Calculated properties

When CdEuGeS<sub>4</sub> in Ama2 is calculated with PBE (remark: in its own antiferromagnetic order), the total magnetic moment is 0.00 μB per formula unit. When Cl<sub>4</sub>MgMn in P2/m is calculated with LDA (remark: other calculations of this phase find no net moment), the total spin moment is 5.00 μB per formula unit. When NiFe in R-3m is calculated with r2SCAN+rVV10, the total magnetic moment per formula unit is 3.53 μB. We ran r²SCAN on B<sub>4</sub>Ir<sub>2</sub>Rh<sub>3</sub>Sr<sub>2</sub> in F222 and found that its total spin moment is 0.00 μB per formula unit.